{"compound": "ThIrAl", "space_group": "P-62m", "method": "PBEsol", "volume of the conventional unit cell [Å³]": 181.2, "number of formula units Z": 3, "volume per atom [Å³]": 20.13}
{"compound": "CaRhGa3", "space_group": "#107", "method": "PET-OMAD-S (machine-learned potential)", "unit cell volume (10 atoms) [Å³]": 187.5}
{"compound": "CsIrO2", "space_group": "#166", "method": "r2SCAN", "cell volume V (hexagonal axes, 12 atoms) [Å³]": 180.4, "volume per atom [Å³]": 15.03}
{"compound": "TiTaCr", "space_group": "#63", "method": "r2SCAN", "unit-cell volume [Å³]": 376.8, "number of atoms in the cell": 24}
{"compound": "PbCd4S5", "space_group": "#139", "method": "PET-MAD-S 1.6 (machine-learned potential)", "unit cell volume [Å³]": 430.7, "number of atoms in the cell": 20}
{"compound": "TiCuGa2", "space_group": "#123", "method": "PBE", "volume of the unit cell [Å³]": 58.76, "number of atoms in the cell": 4}
{"compound": "RbPbBr3", "space_group": "Cmcm", "method": "r2SCAN+rVV10", "unit-cell volume (Z = 4) [Å³]": 710.4}
{"compound": "TlMgLaMoO6", "space_group": "#216", "method": "PET-OMat-S+D3(BJ) (machine-learned potential)", "unit cell volume [Å³]": 504.9, "number of atoms in the cell": 40}
{"compound": "CaNiPdSi2", "space_group": "#119", "method": "HSE12s", "unit cell volume (10 atoms) [Å³]": 162.7}
{"compound": "Al5InP2As4", "space_group": "P3m1", "method": "r2SCAN", "unit cell volume (12 atoms) [Å³]": 274.7, "volume per atom [Å³]": 22.89}
{"compound": "Sr2Mn3ZnGe4", "space_group": "P-4m2", "method": "r2SCAN", "unit-cell volume (10 atoms) [Å³]": 202.7, "volume per atom [Å³]": 20.27}
{"compound": "YNiAs", "space_group": "#194", "method": "PBEsol", "volume of the conventional unit cell (Z = 2) [Å³]": 105.9}
{"compound": "Ga2PSb", "space_group": "#156", "method": "r2SCAN", "unit cell volume (4 atoms) [Å³]": 97.58}
{"compound": "WTa5", "space_group": "#10", "method": "MACE-MPA-0 (machine-learned potential)", "cell volume [Å³]": 106.9, "number of atoms in the cell": 6}
{"compound": "lithium zinc nitride", "space_group": "#216", "method": "PBEsol", "cell volume (12 atoms) [Å³]": 114.7, "volume per atom [Å³]": 9.562}
{"compound": "HfWGa4", "space_group": "#216", "method": "PET-OMat-S (machine-learned potential)", "unit-cell volume [Å³]": 385.8, "number of atoms in the cell": 24}
{"compound": "Sr2AgGe3", "space_group": "#69", "method": "r2SCAN", "conventional cell volume (Z = 8) [Å³]": 1212}
{"compound": "Hf3TiO8", "space_group": "P-43m", "method": "PBE", "unit cell volume [Å³]": 130.3, "number of formula units Z": 1, "volume per atom [Å³]": 10.86}
{"compound": "InGeS3", "space_group": "#162", "method": "r2SCAN+rVV10", "unit-cell volume (10 atoms) [Å³]": 225.3}
{"compound": "Ag2GeTe3", "space_group": "#8", "method": "N12", "unit-cell volume [Å³]": 370.3, "number of atoms in the cell": 12}
{"compound": "Ti5O2", "space_group": "#15", "method": "r2SCAN", "conventional cell volume (28 atoms) [Å³]": 362.3}
{"compound": "PdNi2Cd", "space_group": "P4/mmm", "method": "r2SCAN", "unit cell volume (4 atoms) [Å³]": 55.41, "volume per atom [Å³]": 13.85}
{"compound": "CsSiCl3", "space_group": "#160", "method": "r2SCAN", "conventional cell volume (hexagonal axes, 15 atoms) [Å³]": 495.3, "volume per atom [Å³]": 33.02}
{"compound": "Mn2Fe3Al3", "space_group": "Immm", "method": "PBEsol", "unit cell volume [Å³]": 177.7, "number of formula units Z": 2}